Simulation summary

ThPb [Fm-3m], (100) surface | r²SCAN (remark: on (100), nearest to Pb) | r2SCAN activation energy for H2 dissociation from the gas phase: 0.39 eV | kinetic barrier to dissociation of surface-bound H2 with the r2SCAN meta-GGA: 0.57 eV | r²SCAN transition state energy for dissociative chemisorption of H2: 0.39 eV | r2SCAN final-state (FS) energy of H2 split into neighbouring adsorbates: 0.32 eV
coldwellite (Pd3Ag2S), (211) slab | r²SCAN (remark: on (211), with the saddle 0.47 eV below the gas) | r2SCAN activation energy for H2 dissociation from the gas phase: 0.00 eV